First-principles data

At the RPA, on RPBE's structures level, the (10-10) surface of Hf3Pd3Al2 (P63/mcm) shows a RPA adsorption energy of H of -0.44 eV, a CO adsorption energy (RPA) of -1.32 eV and a RPA relative adsorption energy Ead(H) − Ead(CO) of 0.87 eV.
According to RPA, on RPBE's structures, the (001) surface of ScPt2 (I41/amd) has a RPA adsorption energy of H of -0.75 eV, a CO adsorption energy (RPA) of -1.73 eV and a RPA relative adsorption energy Ead(H) − Ead(CO) of 0.98 eV.